{"compound": "NaAgGa2O4", "space_group": "Pc", "method": "HSE06", "net moment per formula unit [μB]": 0.00}